strontium hydroxychloride (Sr(OH)Cl) (P6₃mc, no. 186), holes | r²SCAN with spin–orbit coupling (remark: The holes are so heavy that they may hop rather than move in bands, which the calculation assumes) | thermoelectric power at 600 K and a carrier density of 1e+18 cm⁻³: 927 μV/K | thermoelectric power at 600 K and a carrier density of 1e+19 cm⁻³: 729 μV/K | thermoelectric power at 600 K and a carrier density of 1e+20 cm⁻³: 530 μV/K | thermoelectric power at 600 K and a carrier density of 1e+21 cm⁻³: 332 μV/K
platinum(II) sulfide (PtS) (P4₂/mmc, no. 131), electrons | r²SCAN with spin–orbit coupling (remark: The undoped crystal's own electrons and holes change the coefficient by 10 μV/K or more up to 10¹⁸ per cm³ at 600 K and up to 10¹⁹ at 900 K, and the second set's often at heavier doping and lower temperature too. Those values hang on the gap, and on giving electrons and holes the same relaxation time. r2SCAN usually makes a gap too narrow. HSE06 gives these bands a gap of 1.48 eV) | thermoelectric power at 600 K and a carrier density of 1e+18 cm⁻³: -642 μV/K | thermoelectric power at 600 K and a carrier density of 1e+19 cm⁻³: -466 μV/K | thermoelectric power at 600 K and a carrier density of 1e+20 cm⁻³: -270 μV/K | thermoelectric power at 600 K and a carrier density of 1e+21 cm⁻³: -97 μV/K
Ag2HgSnSe3S (Cm), holes | r²SCAN with spin–orbit coupling (remark: The undoped crystal's own electrons and holes change the coefficient by 10 μV/K or more up to 10¹⁸ per cm³ at 300 K, up to 10¹⁹ at 600 K and up to 10²⁰ at 900 K, and the second set's often at heavier doping and lower temperature too. Those values, of which some even have their sign reversed, hang on the gap, and on giving electrons and holes the same relaxation time. r2SCAN usually makes a gap too narrow. HSE06 gives these bands a gap of 0.57 eV) | thermoelectric power at 600 K and a carrier density of 1e+18 cm⁻³: -78 μV/K | thermoelectric power at 600 K and a carrier density of 1e+19 cm⁻³: 120 μV/K | thermoelectric power at 600 K and a carrier density of 1e+20 cm⁻³: 269 μV/K | thermoelectric power at 600 K and a carrier density of 1e+21 cm⁻³: 128 μV/K
cubic cesium lead chloride, holes | r²SCAN with spin–orbit coupling | thermoelectric power at 600 K and a carrier density of 1e+18 cm⁻³: 363 μV/K | thermoelectric power at 600 K and a carrier density of 1e+19 cm⁻³: 180 μV/K | thermoelectric power at 600 K and a carrier density of 1e+20 cm⁻³: 63 μV/K
Na2BeF4 (P21/c), holes | r²SCAN with spin–orbit coupling (remark: The holes are so heavy that they may hop rather than move in bands, which the calculation assumes) | thermoelectric power at 600 K and a carrier density of 1e+18 cm⁻³: 914 μV/K | thermoelectric power at 600 K and a carrier density of 1e+19 cm⁻³: 715 μV/K | thermoelectric power at 600 K and a carrier density of 1e+20 cm⁻³: 517 μV/K | thermoelectric power at 600 K and a carrier density of 1e+21 cm⁻³: 318 μV/K
Ba₄SrF₁₀ (I4/m, no. 87), electrons | HSE06 with spin–orbit coupling | thermoelectric power at 600 K and a carrier density of 1e+18 cm⁻³: -497 μV/K | thermoelectric power at 600 K and a carrier density of 1e+19 cm⁻³: -302 μV/K | thermoelectric power at 600 K and a carrier density of 1e+20 cm⁻³: -128 μV/K | thermoelectric power at 600 K and a carrier density of 1e+21 cm⁻³: -37 μV/K
YScO₂Te (P2₁/m, no. 11), electrons | HSE06 with spin–orbit coupling | thermoelectric power at 600 K and a carrier density of 1e+18 cm⁻³: -594 μV/K | thermoelectric power at 600 K and a carrier density of 1e+19 cm⁻³: -397 μV/K | thermoelectric power at 600 K and a carrier density of 1e+20 cm⁻³: -208 μV/K | thermoelectric power at 600 K and a carrier density of 1e+21 cm⁻³: -76 μV/K
strontium zinc oxide (SrZnO₂) (Pnma, no. 62), holes | HSE06 with spin–orbit coupling | thermoelectric power at 600 K and a carrier density of 1e+18 cm⁻³: 758 μV/K | thermoelectric power at 600 K and a carrier density of 1e+19 cm⁻³: 559 μV/K | thermoelectric power at 600 K and a carrier density of 1e+20 cm⁻³: 361 μV/K | thermoelectric power at 600 K and a carrier density of 1e+21 cm⁻³: 168 μV/K
Ca2Hf7O16 (R-3), electrons | r²SCAN with spin–orbit coupling | thermoelectric power at 600 K and a carrier density of 1e+18 cm⁻³: -763 μV/K | thermoelectric power at 600 K and a carrier density of 1e+19 cm⁻³: -565 μV/K | thermoelectric power at 600 K and a carrier density of 1e+20 cm⁻³: -366 μV/K | thermoelectric power at 600 K and a carrier density of 1e+21 cm⁻³: -162 μV/K
RbInW₂O₈ (P3̄m1, no. 164), electrons | HSE06 with spin–orbit coupling (remark: The electrons are so heavy that they may hop rather than move in bands, which the calculation assumes) | thermoelectric power at 600 K and a carrier density of 1e+18 cm⁻³: -784 μV/K | thermoelectric power at 600 K and a carrier density of 1e+19 cm⁻³: -586 μV/K | thermoelectric power at 600 K and a carrier density of 1e+20 cm⁻³: -386 μV/K | thermoelectric power at 600 K and a carrier density of 1e+21 cm⁻³: -181 μV/K
CuNbS₃ (Pnma, no. 62), holes | r²SCAN with spin–orbit coupling (remark: The undoped crystal's own electrons and holes change the coefficient by 10 μV/K or more up to 10¹⁹ per cm³ at 600 K and up to 10²⁰ at 900 K, and the second set's often at heavier doping and lower temperature too. Those values hang on the gap, and on giving electrons and holes the same relaxation time. r2SCAN usually makes a gap too narrow) | thermoelectric power at 600 K and a carrier density of 1e+18 cm⁻³: 187 μV/K | thermoelectric power at 600 K and a carrier density of 1e+19 cm⁻³: 436 μV/K | thermoelectric power at 600 K and a carrier density of 1e+20 cm⁻³: 297 μV/K | thermoelectric power at 600 K and a carrier density of 1e+21 cm⁻³: 123 μV/K
scandium tantalate (ScTaO₄) (C2/c, no. 15), electrons | HSE06 with spin–orbit coupling | thermoelectric power at 600 K and a carrier density of 1e+18 cm⁻³: -721 μV/K | thermoelectric power at 600 K and a carrier density of 1e+19 cm⁻³: -523 μV/K | thermoelectric power at 600 K and a carrier density of 1e+20 cm⁻³: -328 μV/K | thermoelectric power at 600 K and a carrier density of 1e+21 cm⁻³: -157 μV/K
cubic sodium chlorate, electrons | r²SCAN with spin–orbit coupling (remark: The electrons are so heavy that they may hop rather than move in bands, which the calculation assumes) | thermoelectric power at 600 K and a carrier density of 1e+18 cm⁻³: -860 μV/K | thermoelectric power at 600 K and a carrier density of 1e+19 cm⁻³: -662 μV/K | thermoelectric power at 600 K and a carrier density of 1e+20 cm⁻³: -463 μV/K | thermoelectric power at 600 K and a carrier density of 1e+21 cm⁻³: -264 μV/K
Li₃Ba₂TaN₄ (C2/c, no. 15), electrons | r²SCAN with spin–orbit coupling | thermoelectric power at 600 K and a carrier density of 1e+18 cm⁻³: -716 μV/K | thermoelectric power at 600 K and a carrier density of 1e+19 cm⁻³: -518 μV/K | thermoelectric power at 600 K and a carrier density of 1e+20 cm⁻³: -321 μV/K | thermoelectric power at 600 K and a carrier density of 1e+21 cm⁻³: -137 μV/K
BiP₅ (P2₁/m, no. 11), holes | HSE06 with spin–orbit coupling | thermoelectric power at 600 K and a carrier density of 1e+18 cm⁻³: -14 μV/K | thermoelectric power at 600 K and a carrier density of 1e+19 cm⁻³: -9 μV/K | thermoelectric power at 600 K and a carrier density of 1e+20 cm⁻³: 45 μV/K | thermoelectric power at 600 K and a carrier density of 1e+21 cm⁻³: 34 μV/K
Cs2UO4 (I4/mmm), electrons | HSE06 with spin–orbit coupling | thermoelectric power at 600 K and a carrier density of 1e+18 cm⁻³: -680 μV/K | thermoelectric power at 600 K and a carrier density of 1e+19 cm⁻³: -481 μV/K | thermoelectric power at 600 K and a carrier density of 1e+20 cm⁻³: -284 μV/K | thermoelectric power at 600 K and a carrier density of 1e+21 cm⁻³: -110 μV/K
Ca2Bi2Se5 (P-3m1), holes | HSE06 with spin–orbit coupling | thermoelectric power at 600 K and a carrier density of 1e+18 cm⁻³: 500 μV/K | thermoelectric power at 600 K and a carrier density of 1e+19 cm⁻³: 306 μV/K | thermoelectric power at 600 K and a carrier density of 1e+20 cm⁻³: 127 μV/K
Ag2HfAs2O6 (C2/m), holes | HSE06 with spin–orbit coupling | thermoelectric power at 600 K and a carrier density of 1e+18 cm⁻³: 588 μV/K | thermoelectric power at 600 K and a carrier density of 1e+19 cm⁻³: 391 μV/K | thermoelectric power at 600 K and a carrier density of 1e+20 cm⁻³: 204 μV/K | thermoelectric power at 600 K and a carrier density of 1e+21 cm⁻³: 73 μV/K
Rb2NaHoF6 (I4/m), holes | r²SCAN with spin–orbit coupling (remark: The holes are so heavy that they may hop rather than move in bands, which the calculation assumes) | thermoelectric power at 600 K and a carrier density of 1e+18 cm⁻³: 892 μV/K | thermoelectric power at 600 K and a carrier density of 1e+19 cm⁻³: 693 μV/K | thermoelectric power at 600 K and a carrier density of 1e+20 cm⁻³: 495 μV/K | thermoelectric power at 600 K and a carrier density of 1e+21 cm⁻³: 296 μV/K
LiSr2ReO6 (I4/m), holes | r²SCAN with spin–orbit coupling | thermoelectric power at 600 K and a carrier density of 1e+18 cm⁻³: 843 μV/K | thermoelectric power at 600 K and a carrier density of 1e+19 cm⁻³: 644 μV/K | thermoelectric power at 600 K and a carrier density of 1e+20 cm⁻³: 446 μV/K | thermoelectric power at 600 K and a carrier density of 1e+21 cm⁻³: 249 μV/K
C6H4CuN5 (P-1), holes | HSE06 with spin–orbit coupling (remark: The holes are so heavy that they may hop rather than move in bands, which the calculation assumes) | thermoelectric power at 600 K and a carrier density of 1e+18 cm⁻³: 779 μV/K | thermoelectric power at 600 K and a carrier density of 1e+19 cm⁻³: 581 μV/K | thermoelectric power at 600 K and a carrier density of 1e+20 cm⁻³: 383 μV/K | thermoelectric power at 600 K and a carrier density of 1e+21 cm⁻³: 186 μV/K
Mg₂ZnP₂ (P3m1, no. 156), holes | r²SCAN with spin–orbit coupling | thermoelectric power at 600 K and a carrier density of 1e+18 cm⁻³: 603 μV/K | thermoelectric power at 600 K and a carrier density of 1e+19 cm⁻³: 408 μV/K | thermoelectric power at 600 K and a carrier density of 1e+20 cm⁻³: 231 μV/K | thermoelectric power at 600 K and a carrier density of 1e+21 cm⁻³: 100 μV/K
LaY2N3 (C2/m), electrons | r²SCAN with spin–orbit coupling (remark: The undoped crystal's own electrons and holes change the coefficient by 10 μV/K or more up to 10¹⁸ per cm³ at 600 K and up to 10¹⁹ at 900 K, and the second set's often at heavier doping and lower temperature too. Those values hang on the gap, and on giving electrons and holes the same relaxation time. r2SCAN usually makes a gap too narrow. HSE06 gives these bands a gap of 1.04 eV) | thermoelectric power at 600 K and a carrier density of 1e+18 cm⁻³: -487 μV/K | thermoelectric power at 600 K and a carrier density of 1e+19 cm⁻³: -339 μV/K | thermoelectric power at 600 K and a carrier density of 1e+20 cm⁻³: -159 μV/K | thermoelectric power at 600 K and a carrier density of 1e+21 cm⁻³: -46 μV/K
glaserite-type K₃YV₂O₈, holes | r²SCAN with spin–orbit coupling | thermoelectric power at 600 K and a carrier density of 1e+18 cm⁻³: 823 μV/K | thermoelectric power at 600 K and a carrier density of 1e+19 cm⁻³: 624 μV/K | thermoelectric power at 600 K and a carrier density of 1e+20 cm⁻³: 426 μV/K | thermoelectric power at 600 K and a carrier density of 1e+21 cm⁻³: 227 μV/K